First-principles data

Task: estimate the r2SCAN+U result for CuCo3(PO4)4 (Pm) (at 600 K).
Answer: median speed (heat carriers along the best direction) 2.4 km/s and median lifetime (heat carriers along the best direction) 1.3 ps

Q: What does r²SCAN give for Pt7Al2Sn (I4/mmm)?
A: The resistivity times mean free path along worst axis is 25.5 ×10⁻¹⁶ Ω m².

Task: estimate the HSE result for the As_Al defect in Ca3Al2As4 (C2/c) (remark: further charges may be stable).
Answer: transition level above valence band (+2/+1) 0.16 eV, transition level below conduction band (+2/+1) 1.57 eV, transition level above valence band (+1/0) 0.33 eV, transition level below conduction band (+1/0) 1.40 eV, transition level above valence band (0/-2) 1.13 eV and transition level below conduction band (0/-2) 0.60 eV

Q: What does r²SCAN give for Ca3In2Ge3 (Cmcm)?
A: The interband ε2 (3 eV) is 16 and the interband ε2 (5 eV) is 5.8.

Task: estimate the r²SCAN result for Y6TeO12 (R-3).
Answer: highest mode slope 5.4 cm-1/GPa, highest mode Gruneisen parameter 1.18, least Gruneisen parameter of modes from 50 cm-1 0.84 and bulk modulus 154 GPa

Task: estimate the r²SCAN result for Ca2Pd2Au (Immm).
Answer: reflectance (450 nm) 43 %, reflectance (550 nm) 48 %, reflectance (633 nm) 52 % and reflectance (650 nm) 53 %

Task: estimate the HSE result for the Zr_Ba defect in Ba7Zr(BO3)6 (R-3) (3a site at (0, 0, 0)) (remark: further charges may be stable).
Answer: transition level above valence band (+2/+1) 4.84 eV and transition level below conduction band (+2/+1) 0.90 eV

Task: estimate the r²SCAN result for Mn2As2O7 (C2/m) (spins alternating (100) planes).
Answer: largest spin moment on one atom 4.550 μB and energy relative to the ferromagnetic start -8.85 meV per Mn atom

Q: What does r²SCAN give for LaNd3O6 (R-3)?
A: The distance to the next valence band is 0.03 eV.

Q: What does r2SCAN+U give for NiTeO2 (R-3m)?
A: The states at Fermi level with spin-orbit coupling is 0.17 per eV per atom.

Task: estimate the HISS result for Ca2Cu3Si (R-3m).
Answer: calculated band gap 0.00 eV

Task: estimate the PET-OMat-S (machine-learned potential) result for Pd8Ag (I4/mmm).
Answer: volume 15.7 Å³ per atom

Q: What does r²SCAN give for Na2RhP2 (P4/mbm)?
A: The states at the Fermi level per eV per atom of its element (Rh 4d) is 0.37 and the states at the Fermi level per eV per atom of its element (P 3p) is 0.29.

Q: What does r2SCAN+rVV10 give for MgZrSb2 (P-3m1)?
A: The mean Bader charge (Mg) is 1.60 e, the mean Bader charge (Zr) is 1.54 e and the mean Bader charge (Sb) is -1.57 e.

Q: What does r²SCAN give for Y2Ru2Al (C2/c)?
A: The mean Bader charge (Y) is 1.57 e, the mean Bader charge (Ru) is -2.16 e and the mean Bader charge (Al) is 1.17 e.

Task: estimate the r2SCAN+rVV10 result for antifluorite Na2O(110) on top of pyrochlore La2Zr2O7(110).
Answer: work of separation 1.24 J/m², shortest distance across 2.09 Å and interface dipole -0.72 eV